Simulation summary

1. Li3TiSbO6 (space group C2): r²SCAN εs 19.7